Within r2SCAN, Ni12GaAs3 (space group P4/mmm) is found to have a Ni 3d contribution to N(E_F) in states per eV per Ni atom of 0.66, a Ga 4s contribution to N(E_F) in states per eV per Ga atom of 0.015, a Ga 4p contribution to N(E_F) in states per eV per Ga atom of 0.11, an As 4s contribution to N(E_F) in states per eV per As atom of 0.033 and an As 4p contribution to N(E_F) in states per eV per As atom of 0.42.

Within r2SCAN, Fe₃Ge (space group Pmmn) is found to have a width of the energy range where the principal components of Re ε differ in sign of 0.00 eV and an average interband dielectric loss factor ε″ over the 800–2500 nm band of 39.

Within r2SCAN+D3(BJ), Tl₄O₄ClFI₂ (space group Fmm2) is found to have a mean separation ⟨d⟩ between fluorine and its 2 closest neighbors of 2.278 Å.

Within HSE06+D3, HfZrPdS₆ (space group P1) (+2% isotropic strain within the (010) plane) is found to have a lattice constant a of 3.494 Å, a cell parameter along the b axis of 5.826 Å, a c-axis lattice parameter of 10.09 Å, a ρ of 4.984 g/cm³, a ⟨d_NN⟩ of 2.323 Å and a shortest center-to-vertex distance in the Pd coordination polyhedron of 2.323 Å.